Simulation summary

At the PBEsol level, B2KO6Sb (R-3) shows a unit cell volume (hexagonal axes, Z = 3) of 379.1 Å³ and a volume per atom of 12.64 Å³.

At the PBE level, AlAsAuI (R3m) shows a volume of the unit cell (hexagonal axes) of 343.4 Å³ and a number of formula units Z of 3.

At the LDA level, orthoferrite FeO3Sm shows a conventional cell volume of 207.6 Å³ and a number of atoms in the cell of 20.

At the PET-OMat-S (machine-learned potential) level, SeTeZn2 (P-4m2) shows a volume of the unit cell of 106.2 Å³ and a number of formula units Z of 1.